Computed values

formula	symmetry	functional	remark	result
GaB5N3P3	Cm, monoclinic	PET-OMAD-S (machine-learned potential)	-	unit cell volume (24 atoms) 226.8 Å³; volume per atom 9.450 Å³
Mo2Si	P4/nmm, tetragonal	r²SCAN	-	unit cell volume 89.49 Å³; number of formula units Z 2
Ni4PtGa	Imma, orthorhombic	r²SCAN	-	unit cell volume (24 atoms) 286.6 Å³
HfNb2C3	P-3m1, trigonal	r²SCAN	-	unit cell volume 69.78 Å³; number of atoms in the cell 6; volume per atom 11.63 Å³
In	I4/mmm	PET-OMAD-S (machine-learned potential)	doubtful: it relaxed to a cell whose proportions differ from the given one's by over 8%	cell volume V (2 atoms) 51.19 Å³; volume per atom 25.59 Å³
ordered In0.5Al0.5P	P3m1, trigonal	PET-MAD-S 1.6 (machine-learned potential)	-	cell volume V 92.16 Å³; number of atoms in the cell 4
MoCrS6	Pm, monoclinic	PBE+D3(BJ)	-	unit cell volume 196.6 Å³; number of atoms in the cell 8
TaRuO4	Pmmm, orthorhombic	SevenNet-0 (machine-learned potential)	-	unit-cell volume 137.9 Å³; number of formula units Z 2
In3UBr2Cl6	C2/m, monoclinic	r2SCAN+U	-	conventional cell volume 776.2 Å³; number of atoms in the cell 24
ScInGa2O6	R3, rhombohedral	MACE-MPA-0 (machine-learned potential)	-	cell volume V (hexagonal axes, Z = 3) 338.0 Å³
RuNb2O5	Cm	r²SCAN	-	unit-cell volume (160 atoms) 2234 Å³
La3ScS	Pm-3m, cubic	LDA	-	cell volume (5 atoms) 160.4 Å³
Ni3Si4	R-3m, rhombohedral	PBEsol	-	unit-cell volume (hexagonal axes, 21 atoms) 266.7 Å³
Pb4C3Ge	I-42m, tetragonal	vdW-DF-cx	-	unit-cell volume 355.4 Å³; number of formula units Z 2
LiAl5O8	Pmna, orthorhombic	rigid-ion Morse (force field)	-	cell volume V (28 atoms) 239.7 Å³
HfTi3Si3Ge	Pm, monoclinic	PET-OMAD-S (machine-learned potential)	-	unit-cell volume (8 atoms) 123.0 Å³
ZnCd3Se4	P-43m, cubic	Stillinger-Weber (force field)	-	cell volume 211.2 Å³; number of formula units Z 1
Sr3Ga3Ge2TaO14	P321	HSE06	-	unit-cell volume (Z = 1) 313.9 Å³
Co2Pb5	R-3m, rhombohedral	PBEsol	-	cell volume (hexagonal axes, 21 atoms) 490.3 Å³
Y2Mg3P4	P-6m2, hexagonal	r2SCAN+rVV10	-	unit cell volume (Z = 1) 188.6 Å³; volume per atom 20.96 Å³
Ge4SOTe2	Fmm2, orthorhombic	HSE06	-	volume of the unit cell 877.1 Å³; number of atoms in the cell 32; volume per atom 27.41 Å³
Sc3GaAlN5	I4mm	PBEsol	-	cell volume (20 atoms) 208.3 Å³; volume per atom 10.41 Å³
FeB-type TiSi	Pnma	PBEsol	-	unit cell volume 116.0 Å³; number of atoms in the cell 8
Hf3Co	Cmcm, orthorhombic	r²SCAN	-	cell volume 305.3 Å³; number of formula units Z 4; volume per atom 19.08 Å³